Simulation summary

YInI4 (C2/m) was studied in r²SCAN+rVV10 shifted to the HSE06 gap, where its long-wavelength refractive index equals 2.23, its electronic contribution to the dielectric constant equals 4.98, its index of refraction at 589 nm equals 2.41, its Δn (long-wavelength limit) equals 0.206, its Δn at 589 nm equals 0.324 and its direct-transition absorption onset at α = 1 × 10⁴ cm⁻¹ equals 2.68 eV.